First-principles data

Formula, Symmetry, Theory, Result
La3SeS2, Immm, r²SCAN+rVV10, "electrons per atom (filled shells, La 5d) 2.1; electrons per atom (filled shells, La 4f) 0.2; band centre from the Fermi level (filled shells, La 4f) -2.37 eV; electrons per atom (filled shells, Se 4p) 4.4; band centre from the Fermi level (filled shells, Se 4p) -4.44 eV; electrons per atom (filled shells, S 3p) 4.5"
monoclinic C₂HCsN₈, Pc, r²SCAN+rVV10, "electrons per atom (filled shells, Cs 5p) 6.0; band centre from the valence band top (filled shells, Cs 5p) -5.72 eV; electrons per atom (filled shells, C 2p) 2.5; band centre from the valence band top (filled shells, C 2p) -5.87 eV; electrons per atom (filled shells, N 2p) 3.4; band centre from the valence band top (filled shells, N 2p) -3.80 eV"
orthorhombic AuBaCa, Pbca, DFT-r2SCAN, "electrons per atom (filled shells, Ba 5p) 6.0; band centre from the Fermi level (filled shells, Ba 5p) -14.47 eV; electrons per atom (filled shells, Au 5d) 9.9; band centre from the Fermi level (filled shells, Au 5d) -4.79 eV"
orthorhombic CoGe₂Pr₃, Pnma, DFT-r2SCAN, "electrons per atom (filled shells, Ge 4p) 3.1; band centre from the Fermi level (filled shells, Ge 4p) -1.99 eV"
orthorhombic Nb₂Ru₂Zn, Cmcm, DFT-r2SCAN, "electrons per atom (filled shells, Nb 4d) 4.2; band centre from the Fermi level (filled shells, Nb 4d) -2.75 eV; electrons per atom (filled shells, Ru 4d) 7.4; band centre from the Fermi level (filled shells, Ru 4d) -2.69 eV; electrons per atom (filled shells, Zn 3d) 9.9; band centre from the Fermi level (filled shells, Zn 3d) -7.01 eV"
C5H5NOS, Pna21, r²SCAN+rVV10, "electrons per atom (filled shells, C 2p) 2.7; band centre from the valence band top (filled shells, C 2p) -4.82 eV; electrons per atom (filled shells, H 1s) 0.7; band centre from the valence band top (filled shells, H 1s) -5.10 eV; electrons per atom (filled shells, O 2p) 4.6; band centre from the valence band top (filled shells, O 2p) -3.05 eV"
orthorhombic La₃NiZn₂, Pnma, DFT-r2SCAN, "electrons per atom (filled shells, Zn 3d) 9.9; band centre from the Fermi level (filled shells, Zn 3d) -7.19 eV"
rhombohedral C₂₂H₂₈Cl₆O₉, R3m, r²SCAN+rVV10, "electrons per atom (filled shells, Cl 3p) 5.1; band centre from the valence band top (filled shells, Cl 3p) -2.65 eV"
trigonal PaPbS₆U, P3̄1c, r²SCAN+rVV10, "electrons per atom (filled shells, Pb 6s) 1.9; band centre from the valence band top (filled shells, Pb 6s) -7.22 eV; electrons per atom (filled shells, Pb 6p) 1.4; electrons per atom (filled shells, Pa 6d) 2.7; electrons per atom (filled shells, Pa 5f) 1.6; band centre from the valence band top (filled shells, Pa 5f) -1.81 eV"
cubic CrGaIrMn, F4̄3m, DFT-r2SCAN, "electrons per atom (filled shells, Ga 4s) 1.2; band centre from the Fermi level (filled shells, Ga 4s) -7.62 eV; electrons per atom (filled shells, Ga 4p) 2.6; band centre from the Fermi level (filled shells, Ga 4p) -4.02 eV"
orthorhombic IrSSe₂Y₄, Imma, DFT-r2SCAN, "electrons per atom (filled shells, S 3p) 4.7; band centre from the Fermi level (filled shells, S 3p) -5.04 eV"
tetragonal AlGe₇Ti₄, I4̄m2, DFT-r2SCAN, "electrons per atom (filled shells, Ge 4p) 2.8; band centre from the Fermi level (filled shells, Ge 4p) -3.89 eV"
orthorhombic Ba₂InTe₅Y, Cmc2₁, r²SCAN+rVV10, "electrons per atom (filled shells, Te 5s) 1.8; band centre from the valence band top (filled shells, Te 5s) -10.19 eV; electrons per atom (filled shells, Te 5p) 4.9; band centre from the valence band top (filled shells, Te 5p) -1.71 eV"
C10H17N5O5, P21, r²SCAN+rVV10, "electrons per atom (filled shells, C 2p) 2.5; band centre from the valence band top (filled shells, C 2p) -5.74 eV; electrons per atom (filled shells, H 1s) 0.6; band centre from the valence band top (filled shells, H 1s) -6.72 eV; electrons per atom (filled shells, O 2p) 4.8; band centre from the valence band top (filled shells, O 2p) -3.54 eV"
BaZn2, Imma, DFT-r2SCAN, "electrons per atom (filled shells, Ba 5p) 6.0; band centre from the Fermi level (filled shells, Ba 5p) -14.00 eV; electrons per atom (filled shells, Zn 3d) 10; band centre from the Fermi level (filled shells, Zn 3d) -7.28 eV"
rhombohedral Ce₃K₄O₈V, R3̄m, r²SCAN+U, "electrons per atom (filled shells, K 3p) 5.9; band centre from the Fermi level (filled shells, K 3p) -14.92 eV; electrons per atom (filled shells, Ce 5d) 1.3; band centre from the Fermi level (filled shells, Ce 5d) -4.41 eV; electrons per atom (filled shells, Ce 4f) 1.1; band centre from the Fermi level (filled shells, Ce 4f) -1.03 eV"